CuC12N4H8Br2 (P-1) by r2SCAN+rVV10 → NN C–H separation 1.08 angstrom, NN C–N separation 1.16 angstrom, first-neighbor distance r(C–C) 1.38 angstrom, NN Cu–N separation 1.99 angstrom, NN Cu–Br separation 2.44 angstrom
CaNi2Sb2 (P4/nmm) by r2SCAN → NN Ni–Sb separation 2.50 angstrom, NN Ca–Ni separation 3.27 angstrom
bismuth nickel hafnium oxide Bi2NiHfO6 (P2_1/c, #14) by r2SCAN+U → NN Hf–O separation 2.09 angstrom, NN Ni–O separation 2.10 angstrom, NN Bi–O separation 2.24 angstrom
DyMo2O9Sb (C2/c, #15) by r2SCAN → NN Mo–O separation 1.73 angstrom, NN Sb–O separation 1.99 angstrom, NN Dy–O separation 2.30 angstrom
C10H16Cl2Si2 (P21/c) by r2SCAN+rVV10 → NN C–H separation 1.09 angstrom, first-neighbor distance r(C–C) 1.39 angstrom, NN Si–C separation 1.85 angstrom, NN Si–Cl separation 2.10 angstrom
SSeTi (P2/m, #10) by r2SCAN+rVV10 → NN Ti–S separation 2.42 angstrom, NN Ti–Se separation 2.54 angstrom
Ac2HO6Ru (P2_1/c, #14) by r2SCAN → NN O–H separation 1.21 angstrom, NN Ru–O separation 1.96 angstrom, NN Ac–O separation 2.51 angstrom
cesium sodium gadolinium phosphide Cs2NaGdP2 (Ibam, #72) by r2SCAN+rVV10 → NN Gd–P separation 2.77 angstrom, NN Na–P separation 3.00 angstrom, NN Cs–P separation 3.62 angstrom
Cl3I4TeV3 (Cm, #8) by r2SCAN+U+rVV10 → NN V–Cl separation 2.39 angstrom, NN V–Te separation 2.68 angstrom, NN V–I separation 2.73 angstrom
strontium zirconium titanium oxide Sr2ZrTiO6 (P4mm, #99) by r2SCAN → NN Ti–O separation 1.82 angstrom, NN Zr–O separation 2.03 angstrom, NN Sr–O separation 2.64 angstrom
C9H11FN2O3 (P-1, #2) by r2SCAN+rVV10 → NN H–N separation 1.03 angstrom, NN C–H separation 1.08 angstrom, NN C–O separation 1.21 angstrom, NN C–F separation 1.34 angstrom, NN C–N separation 1.38 angstrom
MgRh2In2 intermetallic (P4/mbm, #127) by r2SCAN → NN Rh–In separation 2.67 angstrom, NN Mg–Rh separation 2.86 angstrom
calcium cobalt niobium oxide Ca2CoNb2O8 (C2/c, #15) by r2SCAN+U → NN Nb–O separation 1.85 angstrom, NN Co–O separation 2.09 angstrom, NN Ca–O separation 2.21 angstrom
TiNb4V (P-1) by r2SCAN → first-neighbor distance r(Nb–Nb) 2.66 angstrom, NN Nb–V separation 2.71 angstrom, NN Ti–Nb separation 2.75 angstrom
rubidium sodium cobalt hydride Rb2NaCoH6 (Fm-3m, #225) by r2SCAN → NN Co–H separation 1.58 angstrom, NN Na–H separation 2.48 angstrom, NN Rb–H separation 2.91 angstrom
C10H10N4O3 (C2, #5) by r2SCAN+rVV10 → first-neighbor distance r(C–C) 1.38 angstrom